r2SCAN+rVV10 run on SbBO3 in P-1 finished: single-layer electron affinity = 2.07 eV, vertical distance between the top and bottom atoms of a layer = 3.65 Å, interlayer distance in the bulk crystal = 5.93 Å, closest atomic contact between neighboring layers = 3.01 Å
r2SCAN+rVV10 run on ZrSe2 in R-3m finished: single-layer electron affinity = 5.15 eV, vertical distance between the top and bottom atoms of a layer = 3.13 Å, monolayer strain on release from the crystal = 0.0 %, interlayer distance in the bulk crystal = 6.35 Å, closest atomic contact between neighboring layers = 3.89 Å